Simulation summary

| crystal | space group | system | functional | remark | result | experiment |
|---|---|---|---|---|---|---|
| amorphous Si₂₄.₈Ba₁₁.₈B₇O₂₅.₄N₃₁ | - | - | r2SCAN+rVV10 | a learned potential made the glass | vibrational entropy at 300 K 1.98 k_B per atom; vibrational zero-point energy 97.4 meV atom⁻¹ | - |
| MgScPtAg | F-43m | - | DFT (PBEsol) | - | lowest optical-branch frequency at the BZ center (negative for an imaginary mode) 83.41 1/cm; direction-averaged CLTE at 300 K 14.12 ×10⁻⁶ K⁻¹; Grüneisen constant γ at 300 K 2.070; constant-pressure heat capacity at 300 K 98.36 J/(mol K); S(298.15 K) 151.12 J/(mol K) | - |
| NbPd | P4/mmm | - | PET-OMAD-S (machine-learned potential) | - | lowest optical-branch frequency at the BZ center (negative for an imaginary mode) 142.7 1/cm; direction-averaged CLTE at 300 K 13.76 ×10⁻⁶ K⁻¹; α_⊥c(300 K) 7.986 ×10⁻⁶ K⁻¹; linear thermal expansion coefficient parallel to the c axis at 300 K 25.30 ×10⁻⁶ K⁻¹; Grüneisen constant γ at 300 K 3.015; constant-pressure heat capacity at 300 K 49.44 J/(mol K) | - |
| ZrCoC | P-62m | - | PBEsol+DMFT | - | γ_el 13.182 mJ/(mol K²) | - |
| V10Si6C | P-31m | - | r2SCAN meta-GGA | - | energy above the convex hull 0.0 meV atom⁻¹; crystal binding energy relative to isolated atoms 5.53 eV atom⁻¹; N(E_F) 0.71 per eV per atom; bare Sommerfeld coefficient 28.4 mJ/(mol K²); calculated density 5.48 g cm⁻³ | - |
| amorphous Al53B26Na12Si9 oxide | - | - | r2SCAN+rVV10 | a learned potential made the glass | vibrational entropy at 300 K 1.76 k_B per atom; vibrational zero-point energy 99.9 meV atom⁻¹ | - |
| Nb₂Cr₃Si | P6₃/mmc | - | r2SCAN meta-GGA | - | energy above the convex hull 94 meV atom⁻¹; crystal binding energy relative to isolated atoms 4.90 eV atom⁻¹; N(E_F) 0.38 per eV per atom; bare Sommerfeld coefficient 5.34 mJ/(mol K²); calculated density 7.48 g cm⁻³ | - |
| hollandite-type KIr₄O₈ | I4/m | - | r2SCAN meta-GGA | - | energy above the convex hull 15 meV atom⁻¹; crystal binding energy relative to isolated atoms 5.01 eV atom⁻¹; N(E_F) 0.31 per eV per atom; bare Sommerfeld coefficient 9.5 mJ/(mol K²); calculated density 9.80 g cm⁻³; formation enthalpy with spin-orbit coupling -1.035 eV atom⁻¹ | - |
| Ni2FeSe4 | C2/m | - | r2SCAN meta-GGA | - | energy above the convex hull 48 meV atom⁻¹; crystal binding energy relative to isolated atoms 3.78 eV atom⁻¹; N(E_F) 0.44 per eV per atom; bare Sommerfeld coefficient 7.28 mJ/(mol K²); calculated density 6.50 g cm⁻³ | - |
| Sc₃Si₅ | Fdd2 | - | r2SCAN meta-GGA | - | energy above the convex hull 31 meV atom⁻¹; crystal binding energy relative to isolated atoms 5.05 eV atom⁻¹; N(E_F) 0.34 per eV per atom; bare Sommerfeld coefficient 6.32 mJ/(mol K²); calculated density 3.36 g cm⁻³ | - |
| Co₂Ni | Pnma | - | r2SCAN meta-GGA | - | energy above the convex hull 23 meV atom⁻¹; crystal binding energy relative to isolated atoms 4.70 eV atom⁻¹; N(E_F) 0.84 per eV per atom; bare Sommerfeld coefficient 5.94 mJ/(mol K²); calculated density 9.15 g cm⁻³ | - |
| RhMoO₅ | Amm2 | under 2 GPa pressure | PBEsol+DMFT | - | γ_el 5.929 mJ/(mol K²) | - |
| BaMg3Ga2 | C2/m | - | r2SCAN meta-GGA | - | energy above the convex hull 9 meV atom⁻¹; crystal binding energy relative to isolated atoms 2.46 eV atom⁻¹; N(E_F) 0.43 per eV per atom; bare Sommerfeld coefficient 6.12 mJ/(mol K²); calculated density 3.78 g cm⁻³ | - |
| Ni₄Pt | I4/m | - | r2SCAN meta-GGA | - | C_v(50 K) 25.0 J/(mol K); C_v(100 K) 71.5 J/(mol K); C_v(200 K) 107.0 J/(mol K); C_v(298 K) 116.0 J/(mol K); C_v(600 K) 122.5 J/(mol K); C_v(1000 K) 124.0 J/(mol K) | - |
| 6R-tantalum(IV) selenide (TaSe2) | R3m | - | r2SCAN+rVV10 | - | vibrational contribution to the entropy at 50 K 11.4 J/(mol K); vibrational contribution to the entropy at 100 K 36.0 J/(mol K); vibrational contribution to the entropy at 200 K 76.8 J/(mol K); vibrational contribution to the entropy at 298 K 104.1 J/(mol K); vibrational contribution to the entropy at 600 K 154.8 J/(mol K); vibrational contribution to the entropy at 1000 K 192.9 J/(mol K) | - |
| LaRh2O6 | P-31m | - | r2SCAN meta-GGA | - | C_v(50 K) 32.4 J/(mol K); C_v(100 K) 72.0 J/(mol K); C_v(200 K) 137.7 J/(mol K); C_v(298 K) 173.7 J/(mol K); C_v(600 K) 209.7 J/(mol K); C_v(1000 K) 218.7 J/(mol K) | - |
| DyNi₂P₂ | I4/mmm | - | PBEsol+DMFT | - | γ_el 3.675 mJ/(mol K²) | - |
| calcium iridate (CaIrO3) | R-3 | - | r2SCAN meta-GGA | - | energy above the convex hull 110 meV atom⁻¹; crystal binding energy relative to isolated atoms 5.34 eV atom⁻¹; N(E_F) 0.08 per eV per atom; bare Sommerfeld coefficient 0.95 mJ/(mol K²); calculated density 7.37 g cm⁻³; formation enthalpy with spin-orbit coupling -1.819 eV atom⁻¹ | - |
| Zr₂NiSi₂(010) slab | C2/m | d_slab = 5.8 Å | PBEsol+DMFT | - | γ_el 12.860 mJ/(mol K²) | - |
| Zr₃Rh₂PdAl₃ | P-62m | - | PBEsol+DMFT | - | γ_el 11.079 mJ/(mol K²) | - |
| vanadium(III) nitride (VN) | I4₁md | - | r2SCAN meta-GGA | - | vibrational contribution to the entropy at 50 K 0.2 J/(mol K); vibrational contribution to the entropy at 100 K 1.6 J/(mol K); vibrational contribution to the entropy at 200 K 10.4 J/(mol K); vibrational contribution to the entropy at 298 K 21.2 J/(mol K); vibrational contribution to the entropy at 600 K 48.8 J/(mol K); vibrational contribution to the entropy at 1000 K 72.4 J/(mol K) | VN (Fm-3m): standard entropy 8.9 cal/(mol K) (298 K, nonstoichiometric compound) |
| HfTa14Nb | Cmmm | - | r2SCAN meta-GGA | - | energy above the convex hull 39 meV atom⁻¹; crystal binding energy relative to isolated atoms 7.73 eV atom⁻¹; N(E_F) 1.30 per eV per atom; bare Sommerfeld coefficient 49.0 mJ/(mol K²); calculated density 15.96 g cm⁻³; formation enthalpy with spin-orbit coupling 0.030 eV atom⁻¹ | - |
| anti-NiAs-type niobium(III) nitride (NbN) | - | under 5 GPa pressure | DFT (PBEsol) | - | lowest optical-branch frequency at the BZ center (negative for an imaginary mode) 182.6 1/cm; direction-averaged CLTE at 300 K 4.343 ×10⁻⁶ K⁻¹; α_⊥c(300 K) 5.735 ×10⁻⁶ K⁻¹; linear thermal expansion coefficient parallel to the c axis at 300 K 1.560 ×10⁻⁶ K⁻¹; Grüneisen constant γ at 300 K 1.613; constant-pressure heat capacity at 300 K 36.64 J/(mol K) | NbN (cubic, Fm-3m) at ambient pressure: linear thermal expansion coefficient 10.1 10⁻⁶/K (293 to 1273 K); NbN (phase not stated) at ambient pressure: linear thermal expansion coefficient 10.1 10⁻⁶/K (293 to 543 K), heat capacity 10.41 cal/(mol K) (293 K) |
| AgZnGaTe₃ | Cm | - | r2SCAN+rVV10 | - | vibrational contribution to the entropy at 50 K 51.6 J/(mol K); vibrational contribution to the entropy at 100 K 115.2 J/(mol K); vibrational contribution to the entropy at 200 K 204.6 J/(mol K); vibrational contribution to the entropy at 298 K 261.0 J/(mol K); vibrational contribution to the entropy at 600 K 363.6 J/(mol K); vibrational contribution to the entropy at 1000 K 439.8 J/(mol K) | - |